zinc-blende CoO in F-43m, transition: Néel by PBE force theorem, mean field → mean-field Néel temperature by the force theorem 192 K
K₂MnPdF₆ in P4/m, transition: Néel by PBE force theorem, mean field → mean-field Néel temperature by the force theorem 734 K